Computed values

When GaTi3C2 in P63/mmc, No. 194 is calculated with r2SCAN meta-GGA, the unit cell volume is 149.8 Å³ and the number of formula units Z is 2.
We ran SevenNet-0 (machine-learned potential) on IrTiO4 in I-4m2, No. 119 and found that its unit cell volume is 146.9 Å³ and its number of atoms in the cell is 12.
We ran r2SCAN meta-GGA on CsCl-type scandium monoarsenide and found that its unit cell volume (Z = 1) is 38.78 Å³ and its volume per atom is 19.39 Å³.
When MgNaSb in F-43m, No. 216 is calculated with rSCAN, the unit cell volume is 334.7 Å³ and the number of formula units Z is 4.
When Mo3NbS8 in Cm, No. 8 is calculated with rVV10, the unit cell volume is 448.9 Å³ and the number of formula units Z is 2.
When HgCu2GeTeS3 in Cm, No. 8 is calculated with r2SCAN meta-GGA, the unit cell volume (Z = 2) is 350.7 Å³ and the volume per atom is 21.92 Å³.
We ran MACE-MPA-0 (machine-learned potential) on Sc3PTe2 in C2/c, No. 15 and found that its unit cell volume is 559.6 Å³ and its number of atoms in the cell is 24.
When IrPd7 in Fm-3m, No. 225 is calculated with HISS, the unit cell volume is 469.4 Å³ and the number of atoms in the cell is 32.
We ran MACE-MPA-0 (machine-learned potential) on SnAlSb in P-3m1, No. 164 and found that its unit cell volume (6 atoms) is 194.7 Å³.
We ran r²SCAN+rVV10 on copper chromium disulfide in P63mc, No. 186 and found that its unit cell volume (Z = 2) is 129.3 Å³.
We ran DFT-LDA on B1 table salt and found that its unit cell volume (8 atoms) is 164.0 Å³.
When niobium tetratelluride in P4/mcc, No. 124 is calculated with DFT (PBE), the unit cell volume is 303.8 Å³ and the number of atoms in the cell is 10.
We ran r2SCAN meta-GGA on Co3Hf in Pm-3m, No. 221 and found that its unit cell volume is 50.84 Å³, its number of atoms in the cell is 4 and its volume per atom is 12.71 Å³.
We ran r2SCAN meta-GGA on Sr2CuAu6Al in C2/m and found that its unit cell volume is 455.2 Å³ and its number of formula units Z is 2.
When Na3Li2AlSi2O8 in Cmce is calculated with r2SCAN meta-GGA, the unit cell volume is 1455 Å³ and the number of atoms in the cell is 128.
When lanthanum orthotantalate in I41/a, No. 88 is calculated with r2SCAN meta-GGA, the unit cell volume is 339.2 Å³ and the number of atoms in the cell is 24.
We ran DFT (PBE) on Co4CdMgO8 in F-43m, No. 216 and found that its unit cell volume is 574.6 Å³ and its number of atoms in the cell is 56.
When Sc2AuAlC in P4/mmm is calculated with r2SCAN meta-GGA, the unit cell volume (Z = 1) is 80.50 Å³ and the volume per atom is 16.10 Å³.
When ScPtNiZn in I-4m2 is calculated with DFT (PBEsol), the unit cell volume is 114.6 Å³, the number of atoms in the cell is 8 and the volume per atom is 14.32 Å³.
When MgZn4S5 in R3m is calculated with DFT (PBE), the unit cell volume (hexagonal axes) is 622.4 Å³, the number of formula units Z is 3 and the volume per atom is 20.75 Å³.
We ran DFT (PBEsol) on NiCo2Pd3Si3 in Pm, No. 6 and found that its unit cell volume is 111.7 Å³, its number of formula units Z is 1 and its volume per atom is 12.41 Å³.
When HfLiRbF6 in P312, No. 149 is calculated with PET-MAD-S 1.6 (machine-learned potential), the unit cell volume is 152.8 Å³, the number of formula units Z is 1 and the volume per atom is 16.98 Å³.
When W6C5 in C2/m is calculated with PET-OMat-S (machine-learned potential), the unit cell volume (Z = 2) is 243.0 Å³.
When AuCu6Ge in P-6m2, No. 187 is calculated with r2SCAN meta-GGA, the unit cell volume (Z = 1) is 101.9 Å³.
We ran r²SCAN+rVV10 on V4Na2O11 in C2/m, No. 12 and found that its unit cell volume (34 atoms) is 401.5 Å³ and its volume per atom is 11.81 Å³.
When ZrMoHfCN2 in Cmcm, No. 63 is calculated with MACE-MPA-0 (machine-learned potential), the unit cell volume (24 atoms) is 278.2 Å³.
We ran rev-vdW-DF2 on Te2Se in P63mc, No. 186 and found that its unit cell volume is 179.8 Å³, its number of atoms in the cell is 6 and its volume per atom is 29.97 Å³.
When SiTi in I-4m2 is calculated with PET-OMAD-S (machine-learned potential), the unit cell volume is 61.95 Å³, the number of atoms in the cell is 4 and the volume per atom is 15.49 Å³.
We ran SevenNet-0 (machine-learned potential) on GaCd2CsSe4 in I-42m, No. 121 and found that its unit cell volume is 499.4 Å³ and its number of atoms in the cell is 16.
When Al4PAs2Sb in Pmm2, No. 25 is calculated with GFN1-xTB (tight binding), the unit cell volume (8 atoms) is 178.1 Å³.
We ran DFT (PBEsol) on MgZn2Te3 in C2221 and found that its unit cell volume (24 atoms) is 711.9 Å³ and its volume per atom is 29.66 Å³.
When Th2SrSe5 in P21/c, No. 14 is calculated with r²SCAN+rVV10, the unit cell volume (32 atoms) is 869.1 Å³.